Computed values

compound  space group  case  theory  remark  S (900 K, doping 1e+18 cm⁻³) [μV K⁻¹]  S (900 K, doping 1e+19 cm⁻³) [μV K⁻¹]  S (900 K, doping 1e+20 cm⁻³) [μV K⁻¹]  S (900 K, doping 1e+21 cm⁻³) [μV K⁻¹]
AgGeNbO₅  C2/c  hole-type charge carriers  r2SCAN + SOC  The holes are so heavy that they may hop rather than move in bands, which the calculation assumes  828  630  431  231
AgMnO₄  P2₁/c  CB electrons  HSE06 + SOC  -  -748  -598  -400  -203
CaN₂Ti  Pmmn  hole-type charge carriers  HSE06 + SOC  -  655  459  274  133
CsHO₇S₂  P1̄  hole-type charge carriers  HSE06 + SOC  The holes are so heavy that they may hop rather than move in bands, which the calculation assumes  794  596  397  193